Calculated properties

| Compound | Space group | Functional | Remark | Result | measured |
|---|---|---|---|---|---|
| α-Bi$_2$Sn$_2$O$_7$ | Cc, #9 | r²SCAN | - | energy above hull (E$_{hull}$) 0.0 meV atom⁻¹; E$_{coh}$ per atom 4.45 eV/atom; D$_{calc}$ 8.25 g/cm^3; SOC-corrected formation energy -1.541 eV/atom | - |
| S8 Tb3 Tl4 Tm1 | R-3m, #166 | r2SCAN+rVV10 | 4f levels left out | energy above hull (E$_{hull}$) 1 meV atom⁻¹; D$_{calc}$ 6.96 g/cm^3; SOC-corrected formation energy -1.699 eV/atom | - |
| Cr2 Li2 N8 O1 Sr6 | P-1, #2 | r²SCAN | - | energy above hull (E$_{hull}$) 0.0 meV atom⁻¹; E$_{coh}$ per atom 4.51 eV/atom; D$_{calc}$ 4.48 g/cm^3 | - |
| C$_4$H$_7$N$_3$O$_4$S | P2$_1$/c, #14 | r2SCAN+rVV10 | - | energy above hull (E$_{hull}$) 146 meV atom⁻¹; E$_{coh}$ per atom 4.55 eV/atom; D$_{calc}$ 1.86 g/cm^3 | - |
| Al1 O4 V1 | Cmcm, #63 | r²SCAN | - | energy above hull (E$_{hull}$) 21 meV atom⁻¹; E$_{coh}$ per atom 6.11 eV/atom; D$_{calc}$ 3.65 g/cm^3 | - |
| Mo1 O6 Sn1 Sr2 | P2$_1$/c, #14 | r²SCAN | - | energy above hull (E$_{hull}$) 83 meV atom⁻¹; E$_{coh}$ per atom 5.46 eV/atom; D$_{calc}$ 6.17 g/cm^3; SOC-corrected formation energy -2.502 eV/atom | - |
| Cu1 O7 P2 Pd1 | C2, #5 | r²SCAN | - | energy above hull (E$_{hull}$) 37 meV atom⁻¹; E$_{coh}$ per atom 4.85 eV/atom; D$_{calc}$ 4.33 g/cm^3 | - |
| SiCl2 | C2/c | r2SCAN+rVV10 | - | energy above hull (E$_{hull}$) 92 meV atom⁻¹; E$_{coh}$ per atom 3.64 eV/atom; D$_{calc}$ 1.89 g/cm^3 | - |
| Na4 Ni5 O22 P6 | P2$_1$/c, #14 | r2SCAN+U | - | energy above hull (E$_{hull}$) 0.0 meV atom⁻¹; D$_{calc}$ 3.62 g/cm^3 | - |
| MgVTeO6 | P-31c | r²SCAN | - | energy above hull (E$_{hull}$) 81 meV atom⁻¹; E$_{coh}$ per atom 4.88 eV/atom; D$_{calc}$ 5.00 g/cm^3; SOC-corrected formation energy -2.018 eV/atom | - |
| F6 Pb1 Ti1 | R-3m, #166 | r²SCAN | - | energy above hull (E$_{hull}$) 0.0 meV atom⁻¹; E$_{coh}$ per atom 4.88 eV/atom; D$_{calc}$ 5.79 g/cm^3; SOC-corrected formation energy -3.232 eV/atom | - |
| Np1 O6 Ta1 Tl1 | Imma, #74 | r²SCAN | - | energy above hull (E$_{hull}$) 47 meV atom⁻¹; E$_{coh}$ per atom 6.18 eV/atom; D$_{calc}$ 7.72 g/cm^3; SOC-corrected formation energy -2.694 eV/atom | - |
| Br3 Cr1 H9 N3 | P-1, #2 | r2SCAN+U+rVV10 | - | energy above hull (E$_{hull}$) 0.0 meV atom⁻¹; D$_{calc}$ 2.91 g/cm^3 | - |
| LuBiO4 | P2/c | r²SCAN | - | energy above hull (E$_{hull}$) 0.0 meV atom⁻¹; E$_{coh}$ per atom 5.18 eV/atom; D$_{calc}$ 9.82 g/cm^3; SOC-corrected formation energy -2.104 eV/atom | - |
| Ac1 F8 La1 Li2 | I-4, #82 | r²SCAN | - | energy above hull (E$_{hull}$) 59 meV atom⁻¹; E$_{coh}$ per atom 5.50 eV/atom; D$_{calc}$ 5.18 g/cm^3; SOC-corrected formation energy -4.025 eV/atom | - |
| Cr1 Dy1 O4 | I4$_1$22, #98 | r2SCAN+U | 4f levels left out | energy above hull (E$_{hull}$) 0.0 meV atom⁻¹; D$_{calc}$ 5.88 g/cm^3; μ$_{net}$ without 4f moments 1 μB per formula unit | - |
| LiFe4(PO4)4 | C2 | r2SCAN+U | - | energy above hull (E$_{hull}$) 16 meV atom⁻¹; D$_{calc}$ 3.81 g/cm^3 | - |
| K2 Pa1 S4 Sr1 | P2/m, #10 | r2SCAN+rVV10 | - | energy above hull (E$_{hull}$) 9 meV atom⁻¹; E$_{coh}$ per atom 4.84 eV/atom; D$_{calc}$ 3.91 g/cm^3; SOC-corrected formation energy -1.964 eV/atom | - |
| C12H32N2O9 | C2 | r2SCAN+rVV10 | - | energy above hull (E$_{hull}$) 180 meV atom⁻¹; E$_{coh}$ per atom 4.13 eV/atom; D$_{calc}$ 1.35 g/cm^3 | - |
| F4 Mn1 V1 | Cmmm, #65 | r2SCAN+U | - | energy above hull (E$_{hull}$) 3 meV atom⁻¹; D$_{calc}$ 3.91 g/cm^3 | - |
| Na$_2$S·5H$_2$O | Cmcm, #63 | r2SCAN+rVV10 | - | energy above hull (E$_{hull}$) 0.0 meV atom⁻¹; E$_{coh}$ per atom 3.52 eV/atom; D$_{calc}$ 1.66 g/cm^3 | density 1.58 g/cm³ |
| Co1 O6 Ti1 Y2 | P2$_1$/c, #14 | r2SCAN+U | - | energy above hull (E$_{hull}$) 0.0 meV atom⁻¹; D$_{calc}$ 5.55 g/cm^3 | - |
| ScTc2O8Cl | P-3m1 | r²SCAN | - | energy above hull (E$_{hull}$) 9 meV atom⁻¹; E$_{coh}$ per atom 5.23 eV/atom; D$_{calc}$ 3.49 g/cm^3 | - |
| Br1 N3 Pb1 | Pnma, #62 | r²SCAN | - | energy above hull (E$_{hull}$) 303 meV atom⁻¹; E$_{coh}$ per atom 3.73 eV/atom; D$_{calc}$ 5.73 g/cm^3; SOC-corrected formation energy 0.035 eV/atom | - |
| K2 Pb1 Pu1 Te4 | P2/m, #10 | r2SCAN+rVV10 | - | energy above hull (E$_{hull}$) 24 meV atom⁻¹; E$_{coh}$ per atom 3.41 eV/atom; D$_{calc}$ 5.87 g/cm^3; SOC-corrected formation energy -1.057 eV/atom | - |
| KCe(SO$_4$)$_2$·H$_2$O | P2$_1$/c, #14 | r2SCAN+U | - | energy above hull (E$_{hull}$) 3 meV atom⁻¹; D$_{calc}$ 3.29 g/cm^3 | - |
| ordered Rb$_{0.5}$K$_{0.5}$C | Pnma, #62 | r²SCAN | - | energy above hull (E$_{hull}$) 186 meV atom⁻¹; E$_{coh}$ per atom 4.05 eV/atom; D$_{calc}$ 2.43 g/cm^3 | - |
| Ba8 Ga7 | P2$_1$3, #198 | r²SCAN | - | energy above hull (E$_{hull}$) 0.0 meV atom⁻¹; E$_{coh}$ per atom 2.88 eV/atom; D$_{calc}$ 4.78 g/cm^3 | - |
| C$_{15}$H$_{15}$FN$_2$OS | Cc, #9 | r2SCAN+rVV10 | - | energy above hull (E$_{hull}$) 192 meV atom⁻¹; E$_{coh}$ per atom 4.94 eV/atom; D$_{calc}$ 1.52 g/cm^3 | - |
| Cl6 Cs1 Mn1 Ru1 | P312, #149 | r2SCAN+U+rVV10 | - | energy above hull (E$_{hull}$) 54 meV atom⁻¹; D$_{calc}$ 3.08 g/cm^3 | - |
| Al1 Cu1 Ga4 Te8 | P-42m, #111 | r2SCAN+rVV10 | - | energy above hull (E$_{hull}$) 8 meV atom⁻¹; E$_{coh}$ per atom 3.25 eV/atom; D$_{calc}$ 5.54 g/cm^3; SOC-corrected formation energy -0.378 eV/atom | - |
| At1 Cl2 Tl3 | C2/c, #15 | r2SCAN+rVV10 | - | energy above hull (E$_{hull}$) 59 meV atom⁻¹; D$_{calc}$ 6.85 g/cm^3; SOC-corrected formation energy -0.843 eV/atom | - |